DFT results

Formula; Space group; Theory; Result
ZnAg2La2; #12; r2SCAN meta-GGA; "ΔE_hull 25 meV/atom; cohesive energy (E_coh) 3.31 eV per atom; DOS at the Fermi level 0.92 per eV per atom; Sommerfeld constant without mass enhancement 10.90 mJ/(mol K²); ρ_calc 7.24 g/cm³"
In4Mg3; #139; r2SCAN meta-GGA; "ΔE_hull 68 meV/atom; cohesive energy (E_coh) 2.16 eV per atom; DOS at the Fermi level 0.40 per eV per atom; Sommerfeld constant without mass enhancement 6.65 mJ/(mol K²); ρ_calc 5.27 g/cm³"
Au2CaGe; #62; r2SCAN meta-GGA; "ΔE_hull 37 meV/atom; cohesive energy (E_coh) 3.79 eV per atom; DOS at the Fermi level 0.44 per eV per atom; Sommerfeld constant without mass enhancement 4.12 mJ/(mol K²); ρ_calc 10.42 g/cm³; ΔEf with SOC -0.597 eV per atom"
BeHgPO4; #33; r2SCAN meta-GGA; "ΔE_hull 6 meV/atom; cohesive energy (E_coh) 4.88 eV per atom; DOS at the Fermi level 0.04 per eV per atom; Sommerfeld constant without mass enhancement 0.63 mJ/(mol K²); ρ_calc 5.93 g/cm³; ΔEf with SOC -2.160 eV per atom"
FeTaSc2; #99; r2SCAN meta-GGA; "ΔE_hull 127 meV/atom; cohesive energy (E_coh) 5.11 eV per atom; DOS at the Fermi level 1.03 per eV per atom; Sommerfeld constant without mass enhancement 9.76 mJ/(mol K²); ρ_calc 7.03 g/cm³; ΔEf with SOC 0.056 eV per atom"
Ti4GeBi2; #140; r2SCAN meta-GGA; "ΔE_hull 16 meV/atom; cohesive energy (E_coh) 4.31 eV per atom; DOS at the Fermi level 0.89 per eV per atom; Sommerfeld constant without mass enhancement 14.63 mJ/(mol K²); ρ_calc 8.14 g/cm³; ΔEf with SOC -0.402 eV per atom"
Sr2AgAu6Zn; C2/m; r2SCAN meta-GGA; "ΔE_hull 89 meV/atom; cohesive energy (E_coh) 3.32 eV per atom; DOS at the Fermi level 0.35 per eV per atom; Sommerfeld constant without mass enhancement 8.4 mJ/(mol K²); ρ_calc 10.79 g/cm³; ΔEf with SOC -0.470 eV per atom"
PtY2Si; #11; r2SCAN meta-GGA; "ΔE_hull 0.0 meV/atom; cohesive energy (E_coh) 5.77 eV per atom; DOS at the Fermi level 0.26 per eV per atom; Sommerfeld constant without mass enhancement 2.40 mJ/(mol K²); ρ_calc 7.40 g/cm³; ΔEf with SOC -1.117 eV per atom"
IrCoZrHf; #216; r2SCAN meta-GGA; "ΔE_hull 7 meV/atom; cohesive energy (E_coh) 6.67 eV per atom; DOS at the Fermi level 0.47 per eV per atom; Sommerfeld constant without mass enhancement 4.44 mJ/(mol K²); ρ_calc 12.66 g/cm³; ΔEf with SOC -0.701 eV per atom"
YSe3; #63; r2SCAN+rVV10; "ΔE_hull 17 meV/atom; cohesive energy (E_coh) 4.49 eV per atom; DOS at the Fermi level 0.18 per eV per atom; Sommerfeld constant without mass enhancement 1.68 mJ/(mol K²); ρ_calc 5.86 g/cm³"
Ga4Rh2Mg3; #12; r2SCAN meta-GGA; "ΔE_hull 27 meV/atom; cohesive energy (E_coh) 3.53 eV per atom; DOS at the Fermi level 0.35 per eV per atom; Sommerfeld constant without mass enhancement 7.38 mJ/(mol K²); ρ_calc 6.28 g/cm³"
V6AlSn; Pm-3; r2SCAN meta-GGA; "ΔE_hull 59 meV/atom; cohesive energy (E_coh) 4.51 eV per atom; DOS at the Fermi level 0.81 per eV per atom; Sommerfeld constant without mass enhancement 15.28 mJ/(mol K²); ρ_calc 6.22 g/cm³; ΔEf with SOC -0.153 eV per atom"